With PBEsol, we obtain for tetragonal copper aluminum selenide (CuAlSe$_{2}$) (No. 84) a min. optical phonon freq. at Γ (imag. as negative) of 35.51 cm-1.
Calculations on orthorhombic Sr$_{3}$InGaSi$_{2}$ (No. 44) with r2SCAN yield an elastic stiffness constant C$_{11}$ of 112 GPa, an elastic stiffness constant C$_{12}$ of 17.6 GPa, an elastic stiffness constant C$_{13}$ of 22.4 GPa, an elastic stiffness constant C$_{22}$ of 76.4 GPa, an elastic stiffness constant C$_{23}$ of 22.9 GPa and an elastic stiffness constant C$_{33}$ of 93.6 GPa.
With HSE06 + spin-orbit coupling, we obtain for electrons in the conduction band of cubic ordered InAs$_{0.875}$P$_{0.125}$ (No. 216) a thermoelectric power at 600 K and a carrier density of 1e+18 cm⁻³ of -183 uV/K and a thermoelectric power at 600 K and a carrier density of 1e+19 cm⁻³ of -69 uV/K.
Calculations on rhombohedral Si$_{4}$BC$_{4}$P (No. 160) with HSE06 with spin-orbit coupling where it matters, at 300 K yield a HSE06 density-of-states hole mass m$_{dh}$ of 1.37 m₀.